Simulation summary

Task: estimate the DFT-HSE06 result for Ga2Li2S2TeSe [P1, no. 1].
Answer: unit cell volume 184.8 Å³, number of atoms in the cell 8 and volume per atom 23.10 Å³